DFT results

Calculations on hexagonal LuInO<sub>3</sub> (#185) with PBE0 yield a unit cell volume of 406.8 Å³ and a number of atoms in the cell of 30.
Calculations on monoclinic Li<sub>2</sub>NiCoO<sub>4</sub> (#10) with r2SCAN yield a cell volume (8 atoms) of 65.04 Å³.